RbCuZrSe3 (Cmcm, no. 63)
functional: r2SCAN+rVV10
cell volume V (Z = 4): 599.8 Å³

NiAs-type TiS
functional: HSE06
conventional cell volume (Z = 2): 57.64 Å³

LiBiO2 (R-3m)
functional: GGA-PBE
unit cell volume (hexagonal axes): 165.5 Å³
number of formula units Z: 3

W2AlB2 (P4/mbm, no. 127)
functional: r²SCAN
unit cell volume (Z = 2): 108.4 Å³